Calculated properties

Calculations on zirconium nitride (Zr3N2) (R-3m, no. 166) with DFT (r2SCAN) yield a unit cell volume (hexagonal axes, Z = 3) of 218.4 Å³. Calculations on Ag3AsBr6 (C2/m, no. 12) with DFT (r2SCAN) yield a unit cell volume of 543.0 Å³ and a number of atoms in the cell of 20. With PBEsol+SOC, we obtain for wolfram (Fm-3m, no. 225) a unit cell volume (4 atoms) of 64.20 Å³ and a volume per atom of 16.05 Å³. Calculations on RhCo7 (Fm-3m) with PET-OMat-S (machine-learned potential) yield a unit cell volume (32 atoms) of 365.4 Å³.